DFT results

LDA gives Zn4S3Se [I4/mmm] a density of electronic states g(E) within roughly 0.2 eV on either side of the Fermi level of 0.305 states/eV per atom.
r²SCAN gives Mo3C2 [Cmcm] (fixed Fe3C2 cell) a density of electronic states g(E) within roughly 0.2 eV on either side of the Fermi level of 0.326 states/eV per atom, a Voigt–Reuss–Hill shear modulus of 294.5 GPa, a Hill-averaged Young's modulus of 796.6 GPa, a Poisson's ratio (Voigt–Reuss–Hill average) of 0.353, a polycrystalline P-wave velocity of 10.40 km/s and a polycrystalline shear wave velocity of 4.964 km/s.
mBEEF predicts that MoV2Ge [Ama2] has a density of electronic states g(E) within roughly 0.2 eV on either side of the Fermi level of 0.591 states/eV per atom.
optB88-vdW predicts that MgYSn2 [P4/mmm] (+2.25% shear, axes [001] and [110]) has a density of electronic states g(E) within roughly 0.2 eV on either side of the Fermi level of 0.465 states/eV per atom, a Fermi velocity averaged over the Fermi surface of 7.272 10⁵ m/s, a strain energy E_s of 0.800 meV per atom and a shear stress of 0.426 GPa.
r2SCAN+rVV10 predicts that the (0001) surface of Co2GaGe2 [P-3m1] (14.1 Å film) has a density of electronic states g(E) within roughly 0.2 eV on either side of the Fermi level of 0.397 states/eV per atom.
LAK predicts that Pt2NiAl3 [P-4m2] (P = 16 GPa) has a density of electronic states g(E) within roughly 0.2 eV on either side of the Fermi level of 0.441 states/eV per atom.
HSE predicts that RhAlCu2 [Pmm2] has a density of electronic states g(E) within roughly 0.2 eV on either side of the Fermi level of 0.279 states/eV per atom.
TASK predicts that Sc2TiNbGe2 [P-4m2] has a density of electronic states g(E) within roughly 0.2 eV on either side of the Fermi level of 0.618 states/eV per atom.